With PBEsol, we obtain for GeSi3 (P-4m2) a unit cell volume of 82.55 Å³ and a number of formula units Z of 1. Calculations on Ba(SCN)Cl (P21/m) with r²SCAN yield a unit cell volume of 235.5 Å³ and a number of atoms in the cell of 10. With HSEsol, we obtain for InMoO3 (R3c) a unit cell volume (hexagonal axes) of 357.6 Å³ and a number of formula units Z of 6. Calculations on NiCo2Se4 (Fd-3m) with PBEsol yield a unit cell volume (56 atoms) of 918.3 Å³ and a volume per atom of 16.40 Å³. Calculations on Ca6SnO8 (Fm-3m) with r²SCANh yield a unit cell volume (60 atoms) of 859.2 Å³. With HSE06, we obtain for NaInSi2O6 (C2/c) a unit cell volume (Z = 4) of 469.2 Å³. With r²SCAN, we obtain for KBeSiH5 (C2/m) a unit cell volume (32 atoms) of 482.9 Å³. Calculations on SnGeSi2O8 (Immm) with PBEsol yield a unit cell volume of 222.9 Å³, a number of formula units Z of 2 and a volume per atom of 9.286 Å³. Calculations on TiPt5 (Cmmm) with SevenNet-l3i5 (machine-learned potential) yield a unit cell volume of 186.1 Å³ and a number of formula units Z of 2. With LDA, we obtain for orthorhombic WB a unit cell volume of 80.87 Å³ and a number of atoms in the cell of 8. With r²SCAN, we obtain for Ca3MgZn2N2P2 (Pm) a unit cell volume (10 atoms) of 176.9 Å³. With PET-OMAD-S (machine-learned potential), we obtain for HfSnS4 (I-4m2) a unit cell volume (12 atoms) of 303.9 Å³ and a volume per atom of 25.33 Å³. Calculations on Hf2GeSiO8 (Cmm2) with PBEsol yield a unit cell volume of 250.4 Å³ and a number of formula units Z of 2. Calculations on Ta5Fe (Cmmm) with MACE-MPA-0 (machine-learned potential) yield a unit cell volume of 203.4 Å³ and a number of atoms in the cell of 12. With MS2, we obtain for TiMo3N4 (P-6m2) a unit cell volume (Z = 1) of 79.11 Å³. With r²SCANh, we obtain for monoclinic CuF2 (P21/c) a unit cell volume (Z = 2) of 68.34 Å³. Calculations on Dy4Rh5Bi4 (P-43m) with r²SCAN yield a unit cell volume (13 atoms) of 292.9 Å³. Calculations on SrCu2Se2 (P-3m1) with HSE06 yield a unit cell volume of 107.2 Å³, a number of formula units Z of 1 and a volume per atom of 21.45 Å³. Calculations on BaSrBiSbO6 (Cm) with r²SCAN yield a unit cell volume (Z = 2) of 305.1 Å³. With SevenNet-0 (machine-learned potential), we obtain for Co2TaN3 (C2/m) a unit cell volume (Z = 4) of 211.2 Å³. Calculations on SiGeO4 (I-4m2) with PBE yield a unit cell volume of 230.4 Å³ and a number of formula units Z of 2. With PBE, we obtain for SnGeSiN4 (P21/m) a unit cell volume of 186.8 Å³, a number of atoms in the cell of 14 and a volume per atom of 13.34 Å³. With r²SCAN, we obtain for Li3NbO4 (P4122) a unit cell volume of 296.6 Å³ and a number of atoms in the cell of 32. With PBE, we obtain for ordered Sr0.5Ca0.5H2 (Pmn21) a unit cell volume (12 atoms) of 160.8 Å³.